Calculated properties

r2SCAN with HSE06 band edges run on rutile SnO₂, F_O, in the growth that favours it most (remark: further charges may be stable) finished: defect formation enthalpy with the Fermi energy at midgap = -1.00 eV